First-principles data

Compound  Symmetry  Method  Result  lab value
monteponite (cadmium oxide)  -  r2SCAN meta-GGA  shear modulus G 53 GPa; modulus of elasticity 143 GPa  -
Ca2SiS4 (calcium thiosilicate)  P21  r2SCAN meta-GGA  shear modulus G 25.1 GPa; modulus of elasticity 63.2 GPa; ν 0.26; mass density 2.50 g/cm3; bulk modulus 43.0 GPa; universal elastic anisotropy (AU) 0.18  -
Nd4Si3S12  R3c  r2SCAN meta-GGA  shear modulus G 20.0 GPa; modulus of elasticity 54.1 GPa; ν 0.35; mass density 4.09 g/cm3; bulk modulus 59.6 GPa; universal elastic anisotropy (AU) 1.1  density = 4.25 g/cm³ (rhombohedral)
BaTi(PO4)2  C2/m  r2SCAN meta-GGA  shear modulus G 46 GPa; modulus of elasticity 113 GPa  -
UCo3B2  P6/mmm  r2SCAN meta-GGA  shear modulus G 135 GPa; modulus of elasticity 342 GPa; ν 0.26; mass density 11.3 g/cm3; bulk modulus 241 GPa; universal elastic anisotropy (AU) 0.10  -
(H3O)2SiF6·2H2O  P21/c  r2SCAN+rVV10  shear modulus G 6.9 GPa; modulus of elasticity 18.5 GPa; ν 0.33; mass density 2.05 g/cm3; bulk modulus 16.8 GPa; universal elastic anisotropy (AU) 4.3  -
Sr2LaBiO6  C2/m  r2SCAN meta-GGA  shear modulus G 44.0 GPa; modulus of elasticity 117 GPa; ν 0.33; mass density 6.40 g/cm3; bulk modulus 116 GPa; universal elastic anisotropy (AU) 1.7  -
BaSrSi  P4/nmm  r2SCAN meta-GGA  shear modulus G 13.2 GPa; modulus of elasticity 33.9 GPa; ν 0.29; mass density 3.76 g/cm3; bulk modulus 26.0 GPa; universal elastic anisotropy (AU) 1.0  -
Bi2Cu(SeO3)4  P21/c  r2SCAN meta-GGA  shear modulus G 17.4 GPa; modulus of elasticity 44.9 GPa; ν 0.29; mass density 5.66 g/cm3; bulk modulus 33.9 GPa; universal elastic anisotropy (AU) 1.7  -
Ba2GaHP4O14  P-1  r2SCAN meta-GGA  shear modulus G 32.8 GPa; modulus of elasticity 84.5 GPa; ν 0.29; mass density 4.14 g/cm3; bulk modulus 62.3 GPa; universal elastic anisotropy (AU) 1.7  -
Pd5InS  P4/mmm  r2SCAN meta-GGA  shear modulus G 40.5 GPa; modulus of elasticity 112 GPa; ν 0.38; mass density 10.2 g/cm3; bulk modulus 155 GPa; universal elastic anisotropy (AU) 0.78  -
Cu2Ta4O11  C2/c  r2SCAN meta-GGA  shear modulus G 44.4 GPa; modulus of elasticity 124 GPa; ν 0.39; mass density 8.18 g/cm3; bulk modulus 192 GPa; universal elastic anisotropy (AU) 7.8  -
TiFeAl  I4mm  r2SCAN meta-GGA  shear modulus G 72 GPa; modulus of elasticity 182 GPa  -
CaRhAl4  Pmma  r2SCAN meta-GGA  shear modulus G 55.2 GPa; modulus of elasticity 136 GPa; ν 0.23; mass density 3.77 g/cm3; bulk modulus 83.3 GPa; universal elastic anisotropy (AU) 0.44  -
Ta3NbMo4  P4/mmm  r2SCAN meta-GGA  shear modulus G 79.6 GPa; modulus of elasticity 215 GPa; ν 0.35; mass density 12.7 g/cm3; bulk modulus 238 GPa; universal elastic anisotropy (AU) 0.53  -
Hg2CdZnS4  I-4  r2SCAN+rVV10  shear modulus G 18 GPa; modulus of elasticity 50 GPa  -
C8H10F3N3O3  P-1  r2SCAN+rVV10  shear modulus G 4.7 GPa; modulus of elasticity 12.6 GPa; ν 0.34; mass density 1.65 g/cm3; bulk modulus 12.4 GPa; universal elastic anisotropy (AU) 3.9  -
triclinic ruthenium tetraphosphide  -  r2SCAN meta-GGA  shear modulus G 116 GPa; modulus of elasticity 280 GPa; ν 0.20; mass density 4.79 g/cm3; bulk modulus 157 GPa; universal elastic anisotropy (AU) 0.42  density = 4.84 g/cm³ (h (triclinic), 298 K, X-ray density)
Cd4GeS6 (cadmium thiogermanate)  Cc  r2SCAN meta-GGA  shear modulus G 18.9 GPa; modulus of elasticity 49.0 GPa; ν 0.30; mass density 4.53 g/cm3; bulk modulus 40.2 GPa; universal elastic anisotropy (AU) 0.06  density = 4.7 g/cm³ (monoclinic)
WBe22  Fd-3m  r2SCAN meta-GGA  shear modulus G 162 GPa; modulus of elasticity 349 GPa; ν 0.07; mass density 3.29 g/cm3; bulk modulus 137 GPa; universal elastic anisotropy (AU) 0.01  density = 3.225 g/cm³ (X-ray density)
DyMgAg  P-62m  r2SCAN meta-GGA  shear modulus G 19.0 GPa; modulus of elasticity 51.8 GPa; ν 0.36; mass density 7.03 g/cm3; bulk modulus 63.0 GPa; universal elastic anisotropy (AU) 2.6  -
InSbSe  P3m1  r2SCAN+rVV10  shear modulus G 14 GPa; modulus of elasticity 35 GPa  -
Zr36Au17C17PS  Cm  r2SCAN meta-GGA  shear modulus G 57 GPa; modulus of elasticity 153 GPa  -
Ca4GdBi3  P-31m  r2SCAN meta-GGA  shear modulus G 25 GPa; modulus of elasticity 63 GPa  -
KHAs2O6  P21/c  r2SCAN meta-GGA  shear modulus G 19.9 GPa; modulus of elasticity 51.3 GPa; ν 0.29; mass density 3.53 g/cm3; bulk modulus 37.5 GPa; universal elastic anisotropy (AU) 1.6  -
Pb3SI3Br  P21/m  r2SCAN+rVV10  shear modulus G 10.2 GPa; modulus of elasticity 26.7 GPa; ν 0.31; mass density 6.64 g/cm3; bulk modulus 22.7 GPa; universal elastic anisotropy (AU) 0.43  -
Ba5Zn3  P4/mmm  r2SCAN+rVV10  shear modulus G 10.5 GPa; modulus of elasticity 25.8 GPa; ν 0.23; mass density 4.58 g/cm3; bulk modulus 16.0 GPa; universal elastic anisotropy (AU) 0.35  -
Pd3InP  P1  r2SCAN meta-GGA  shear modulus G 25.1 GPa; modulus of elasticity 70.0 GPa; ν 0.39; mass density 9.19 g/cm3; bulk modulus 99.6 GPa; universal elastic anisotropy (AU) 2.5  -
C8H8Br2N2O3  Cc  r2SCAN+rVV10  shear modulus G 6.7 GPa; modulus of elasticity 17.4 GPa; ν 0.31; mass density 2.26 g/cm3; bulk modulus 14.1 GPa; universal elastic anisotropy (AU) 0.64  -
Ba2GeSi3O10  P21  r2SCAN meta-GGA  shear modulus G 33.3 GPa; modulus of elasticity 83.0 GPa; ν 0.25; mass density 3.97 g/cm3; bulk modulus 53.7 GPa; universal elastic anisotropy (AU) 0.33  -
CaAg2MgF6  P21/c  r2SCAN meta-GGA  shear modulus G 26.5 GPa; modulus of elasticity 71.8 GPa; ν 0.35; mass density 4.87 g/cm3; bulk modulus 81.6 GPa; universal elastic anisotropy (AU) 0.28  -
BeSnP2  I-42d  r2SCAN+rVV10  shear modulus G 55 GPa; modulus of elasticity 135 GPa  -